MgY$_2$Ag (Fm$\bar{3}$m) was studied in r²SCAN, where its cell volume V equals 410.6 Å³, its number of formula units Z equals 4 and its volume per atom equals 25.67 Å³. Sc$_3$BiO$_6$ (R3) was studied in MACE-MPA-0 (machine-learned potential), where its cell volume (hexagonal axes, Z = 3) equals 393.2 Å³ and its volume per atom equals 13.11 Å³. Within r²SCAN, Cu$_2$HgSiS$_2$Se$_2$ (Fmm2) is found to have a cell volume (Z = 4) of 666.7 Å³. MgCd$_3$S$_2$Se$_2$ (R3m) was studied in r²SCAN, where its cell volume V (hexagonal axes) equals 633.9 Å³ and its number of formula units Z equals 3. Within PET-MAD-S 1.6 (machine-learned potential), MgRuTe (F$\bar{4}$3m) is found to have a volume of the unit cell of 238.9 Å³ and a number of atoms in the cell of 12. Within PET-OMAD-S (machine-learned potential), Li2MgSb (P4/mmm) is found to have a unit cell volume (4 atoms) of 77.13 Å³. FeB (Pnma) was studied in r²SCAN, where its unit cell volume (Z = 8) equals 129.1 Å³. Within GGA-PBE, Zn2SbBr (R-3m) is found to have a volume of the conventional unit cell (hexagonal axes, Z = 3) of 292.5 Å³. Within MACE-MPA-0 (machine-learned potential), Li3SbNi2O6 (C2/c) is found to have a cell volume V (48 atoms) of 478.8 Å³. Within r2SCAN+rVV10, RbTcCl6 (R-3m) is found to have a volume of the conventional unit cell (hexagonal axes) of 627.1 Å³ and a number of atoms in the cell of 24. Within PET-OMat-S (machine-learned potential), TaVFe$_2$ (P4/mmm) is found to have a unit cell volume (Z = 1) of 51.67 Å³. TiSi$_2$O$_6$ (C2) was studied in r2SCAN+D3(BJ), where its conventional cell volume (Z = 2) equals 248.7 Å³ and its volume per atom equals 13.82 Å³. InGaAlBSb$_4$ (Pm) was studied in GGA-PBEsol, where its cell volume V (Z = 1) equals 217.7 Å³. NaCuSnO$_3$ (Pnma) was studied in r²SCAN, where its cell volume equals 327.4 Å³ and its number of atoms in the cell equals 24. Cu$_3$Ag$_4$AuAl (Cm) was studied in r²SCAN, where its unit cell volume equals 272.4 Å³, its number of formula units Z equals 2 and its volume per atom equals 15.13 Å³. Within rigid-ion Morse (force field), CF-type calcium monoaluminate is found to have a unit cell volume (28 atoms) of 262.8 Å³. L12 ScAl3 (Pm-3m) was studied in r²SCAN, where its cell volume equals 68.08 Å³ and its number of atoms in the cell equals 4. ZrNb$_2$CrC$_4$ (R3m) was studied in GGA-PBEsol, where its unit cell volume (hexagonal axes, Z = 3) equals 257.7 Å³. Y2SO6 (I-42m) was studied in AM05, where its volume of the unit cell equals 226.8 Å³ and its number of atoms in the cell equals 18. MgCu$_6$Zn$_6$ (P6/mmm) was studied in r²SCAN, where its cell volume (13 atoms) equals 176.1 Å³. UGe$_3$ (Pm$\bar{3}$m) was studied in MACE-MPA-0 (machine-learned potential), where its volume of the unit cell equals 76.12 Å³, its number of formula units Z equals 1 and its volume per atom equals 19.03 Å³. Within DFT-LDA, VCrGaC (P6$_3$mc) is found to have a conventional cell volume (Z = 2) of 87.23 Å³. Within MACE-MPA-0 (machine-learned potential), Zr$_2$TiPt$_2$Ni (P2$_1$/m) is found to have a conventional cell volume (Z = 2) of 211.3 Å³. Within GGA-PBEsol, FeTeSe (Pmn2$_1$) is found to have a cell volume V (Z = 2) of 108.7 Å³ and a volume per atom of 18.11 Å³. Mo3ReS8 (Pmm2, No. 25) was studied in GFN1-xTB (tight binding) (remark: doubtful: it relaxed to a cell whose proportions differ from the given one's by over 8%), where its unit cell volume equals 212.8 Å³ and its number of formula units Z equals 1. Within r2SCAN+U, LiPaMoO$_4$ (C2/m) is found to have a conventional cell volume (28 atoms) of 358.7 Å³. Y$_2$Al$_3$ (Cmcm) was studied in r²SCAN, where its cell volume equals 448.3 Å³ and its number of formula units Z equals 4. MnNbP$_2$O$_6$ (P1) was studied in r2SCAN+U+rVV10, where its unit-cell volume equals 982.4 Å³ and its number of atoms in the cell equals 80. Within GGA-PBEsol, MgLa2Cu3Al4 (P-4m2) is found to have a unit-cell volume of 193.9 Å³ and a number of atoms in the cell of 10. BiCu$_3$S$_3$ (P2$_1$2$_1$2$_1$) was studied in r²SCAN, where its unit-cell volume (Z = 4) equals 537.6 Å³ and its volume per atom equals 19.20 Å³. Within GGA-PBEsol, strontium monoxide (SrO) (P6$_3$mc) is found to have a unit cell volume of 169.5 Å³ and a number of formula units Z of 4. Within PET-OMat-S (machine-learned potential), CoCuAl2 (Pmc21) is found to have a conventional cell volume (Z = 2) of 101.7 Å³ and a volume per atom of 12.72 Å³.